Simulation summary

LiCrGeO4 (Pmc21) | r2SCAN+U | cell volume V (14 atoms): 132.0 Å³
YNi2B2C (I4/mmm) | DFT-r2SCAN | cell volume V: 128.9 Å³ | number of formula units Z: 2
CoCu (Cm, no. 8) | EAM (force field) | cell volume V (12 atoms): 137.6 Å³
KS2Y (R-3m, no. 166) | CHGNet 0.3.0 (machine-learned potential) | cell volume V (hexagonal axes): 316.7 Å³ | number of formula units Z: 3
InSe2Y (R-3m, no. 166) | r2SCAN+rVV10 | cell volume V (hexagonal axes): 336.2 Å³ | number of atoms in the cell: 12
GaLiSb (P6_3/mmc, no. 194) | DFT-r2SCAN | cell volume V: 124.2 Å³ | number of formula units Z: 2
A-site-ordered perovskite BaCo2LaO6 (P4/mmm, no. 123) | DFT-PBE | cell volume V (10 atoms): 117.5 Å³
MgO6Zn5 (C2, no. 5) | DFT-HSE06 | cell volume V (24 atoms): 285.8 Å³